Calculated properties

crystal	space group	theory	result
Mo2O5	I-4	r2SCAN	volume of the conventional unit cell (70 atoms) 913.5 Å³
CsLaS2	#160	HISS	volume of the conventional unit cell (hexagonal axes, Z = 3) 391.2 Å³
Ti2Ga3	P4/m	r2SCAN	volume of the unit cell (10 atoms) 154.8 Å³; volume per atom 15.48 Å³
WZ indium monoarsenide	-	LDA	volume of the unit cell (Z = 2) 110.5 Å³; volume per atom 27.63 Å³
Ba10CuB5N12	#123	r2SCAN	cell volume 558.6 Å³; number of atoms in the cell 28
niningerite (magnesium monosulfide)	-	LDA	volume of the unit cell 138.0 Å³; number of formula units Z 4; volume per atom 17.25 Å³
GaAlBi2	P3m1	PBEsol	cell volume 127.3 Å³; number of formula units Z 1
ordered InP0.2Sb0.8	#160	PET-OMat-S (machine-learned potential)	unit cell volume (hexagonal axes, 30 atoms) 1034 Å³; volume per atom 34.47 Å³